Calculated properties

We ran HSE on Cu3Au-type VPt₃ and found that its unit cell volume is 59.45 Å³ and its number of formula units Z is 1.
We ran vdW-DF2 on Zn₅S₃Se₂ (space group Cm, No. 8) and found that its unit cell volume is 462.9 Å³ and its number of formula units Z is 2.
We ran r2SCAN+D3(BJ) on ZrSe₃ (space group P2₁/m, No. 11) and found that its unit cell volume (8 atoms) is 191.6 Å³ and its volume per atom is 23.95 Å³.
When K₂CuNbS₄ (space group Fddd, No. 70) is calculated with r2SCAN+D4, the unit cell volume (64 atoms) is 1661 Å³.